With r2SCAN+rVV10, we obtain for BiCl3 [R3m] a magnetic moment per atom of 0.00 μB per atom.
With r²SCAN, we obtain for intermetallic TiWZn [P4/nmm, #129] an EFG Vzz (Ti) of -0.14 ×10²¹ V/m², an electric field gradient asymmetry η at the titanium nucleus of 0.00, an absolute value of eQV_zz/h at the titanium nucleus of 0.833 MHz, a highest Ti NQR frequency of 0.179 MHz, an EFG Vzz (W) of 8.88 ×10²¹ V/m² and an electric field gradient asymmetry η at the tungsten nucleus of 0.00.
With r²SCAN, we obtain for BaSiO3 [C2/c, #15] a high-frequency dielectric constant of 2.70, an ionic dielectric constant of 5.00, an optical index n of 1.64, a birefringence of 0.033, a reflectivity below the band gap of 0.059 and an electronic polarizability of 7.37 Å³ per formula unit. Experiment gives BaSiO3 (P212121) a refractive index of 1.67.
Calculations on the cubic MgSe(100)/cubic SrTiO3(100) interface with r2SCAN+rVV10 yield a W_sep of 1.27 J/m², a shortest distance across the interface of 2.20 Å and an interfacial dipole shift of 3.34 eV.
Calculations on TiAtCl2 [Amm2, #38] with r2SCAN+U+rVV10 yield an energy above hull (E_hull) of 0.0 meV per atom, a calculated density of 4.31 g cm⁻³ and a formation energy per atom including spin-orbit coupling of -1.398 eV per atom.
With r²SCAN, we obtain for Sc4Ni2Cu3 [P-3m1] a per-atom electron population of the occupied Sc(3d) states of 2.0, an EF-referenced center of mass of the occupied Sc 3d partial DOS of -2.00 eV, a per-atom electron population of the occupied Ni(3d) states of 8.9, an EF-referenced center of mass of the occupied Ni 3d partial DOS of -2.04 eV, a per-atom electron population of the occupied Cu(3d) states of 9.7 and an EF-referenced center of mass of the occupied Cu 3d partial DOS of -3.25 eV.
Calculations on intermetallic VNiPt4 [Cmmm, #65] with r2SCAN with spin–orbit coupling yield a spin-only magnetisation of 0.14 T.
Calculations on bcc Hf (no spin) with r²SCAN yield a heat of formation of 0.21 eV per atom.
With r²SCAN, we obtain for L10 FePd a nearest-neighbour bond length d(Fe–Pd) of 2.68 Å.
Calculations on the hexagonal Zr(10-11)/TiO2(110) (P42/mnm) contact with r2SCAN+rVV10 with HSE06 band edges (remark: this method failed a lab check: a barrier's change between two metals on one substrate) yield an n-type barrier height of 0.37 eV and a p-type barrier height of 3.00 eV.
Calculations on KAuBrCl2 [C2/m, #12] with r2SCAN+rVV10 yield a nearest-neighbour bond length d(Au–Cl) of 2.32 Å, a nearest-neighbour bond length d(Au–Br) of 2.42 Å and a nearest-neighbour bond length d(K–Br) of 3.28 Å.
With r2SCAN+rVV10, we obtain for C3H7O2N [P-1, #2] an elastic stiffness constant C45 of 1.7 GPa, an elastic stiffness constant C46 of -0.6 GPa and an elastic stiffness constant C56 of 0.0 GPa.